Computed values

Pb$_{13}$Ga$_{2}$Y$_{5}$ (P4/mmm), element: Y; a learned potential, harmonic, at constant volume, without any electrons' part, on a structure that the potential relaxed and DFT didn't; harmonic vibrational heat capacity at T = 298 K using a machine-learning force field (MLFF): 492 J/(mol K)
matlockite (PbClF); r²SCAN, harmonic; edge wavenumber ratio ν$_{high}$/ν$_{low}$ for the first gap in the r2SCAN lattice vibration spectrum (1 in the absence of a gap): 1; DFT-r2SCAN zero point energy: 25.7 meV per atom; entropy of lattice vibrations at 298 K at the r2SCAN level: 119.4 J/(mol K); vs experimental value: standard entropy = 121.8 J/(mol K) (298 K)
PdTiHf (I4mm); DFT-r2SCAN; energy above the convex hull: 18 meV per atom; cohesive energy (E$_{coh}$): 5.51 eV atom⁻¹; N(E$_{F}$): 0.58 per eV per atom; bare electronic specific heat coefficient γ: 4.11 mJ/(mol K²); calculated density: 10.46 g/cm^3; ΔE$_{f}$ with SOC: -0.467 eV atom⁻¹
Al$_{4}$Co$_{2}$Mn (R$\bar{3}$m); r²SCAN, harmonic, at constant volume; harmonic heat capacity C$_{V}$ at 298 K (r2SCAN): 151.9 J/(mol K)
Sn$_{2}$Pd$_{4}$Mg (R$\bar{3}$m); DFT-r2SCAN; energy above the convex hull: 86 meV per atom; cohesive energy (E$_{coh}$): 4.04 eV atom⁻¹; N(E$_{F}$): 0.43 per eV per atom; bare electronic specific heat coefficient γ: 7.00 mJ/(mol K²); calculated density: 9.08 g/cm^3; ΔE$_{f}$ with SOC: -0.514 eV atom⁻¹
TiCu4Ag (F-43m); DFT-r2SCAN; energy above the convex hull: 42 meV per atom; cohesive energy (E$_{coh}$): 3.89 eV atom⁻¹; N(E$_{F}$): 0.82 per eV per atom; bare electronic specific heat coefficient γ: 11.64 mJ/(mol K²); calculated density: 8.62 g/cm^3
GaNbZr (P4/nmm); PBEsol+DMFT; Sommerfeld coefficient γ: 5.877 mJ/(mol K²)
BaCoZnAl (R3m); PBEsol+DMFT; Sommerfeld coefficient γ: 9.516 mJ/(mol K²)
Ca4GeSi (R-3m); DFT-r2SCAN; phonon contribution to the entropy (T = 50 K): 16.8 J/(mol K); phonon contribution to the entropy (T = 100 K): 64.2 J/(mol K); phonon contribution to the entropy (T = 200 K): 145.8 J/(mol K); phonon contribution to the entropy (T = 298 K): 200.4 J/(mol K); phonon contribution to the entropy (T = 600 K): 302.4 J/(mol K); phonon contribution to the entropy (T = 1000 K): 378.0 J/(mol K)
Sc2Mg2AuHgZn2 (P-4m2); DFT-r2SCAN; energy above the convex hull: 5 meV per atom; cohesive energy (E$_{coh}$): 2.76 eV atom⁻¹; N(E$_{F}$): 0.29 per eV per atom; bare electronic specific heat coefficient γ: 5.52 mJ/(mol K²); calculated density: 7.51 g/cm^3; ΔE$_{f}$ with SOC: -0.505 eV atom⁻¹
AlAg$_{3}$La$_{2}$ (Fmmm); DFT-r2SCAN; energy above the convex hull: 45 meV per atom; cohesive energy (E$_{coh}$): 3.67 eV atom⁻¹; N(E$_{F}$): 0.80 per eV per atom; bare electronic specific heat coefficient γ: 11.28 mJ/(mol K²); calculated density: 7.09 g/cm^3
ZnNiRhSc (F$\bar{4}$3m); PBEsol+DMFT; Sommerfeld coefficient γ: 7.332 mJ/(mol K²)
TiSe$_{2}$ (P6$_{3}$/mmc); PBEsol+DMFT; Sommerfeld coefficient γ: 1.500 mJ/(mol K²)
NiAu2Sb6 (P-31m); PBEsol+DMFT; Sommerfeld coefficient γ: 8.028 mJ/(mol K²)
Sc2Rh5CuSi2 (P4/mbm); DFT-r2SCAN; energy above the convex hull: 48 meV per atom; cohesive energy (E$_{coh}$): 5.74 eV atom⁻¹; N(E$_{F}$): 0.36 per eV per atom; bare electronic specific heat coefficient γ: 8.5 mJ/(mol K²); calculated density: 8.18 g/cm^3
IrAlF$_{6}$ (R$\bar{3}$); DFT-PBEsol; mean clamped-ion dielectric constant: 2.781; isotropically averaged linear thermal expansion coefficient (TEC) at 300 K: 14.52 ppm/K; linear thermal expansivity normal to the c-axis at 300 K: 18.13 ppm/K; average Grüneisen parameter at 300 K: 0.706; molar heat capacity at constant pressure and 300 K: 156.24 J/(mol K); entropy at 298.15 K: 155.92 J/(mol K)